First-principles data

argon (Fm3̄m, no. 225), at 2 gigapascals | HSE06+D3 | volume: 30.9 Å³/atom
FLa₁₅Ni₂₀O₁₀P₂₀ (I4, no. 79), nonmagnetic calculation | r2SCAN meta-GGA | volume: 16.2 Å³/atom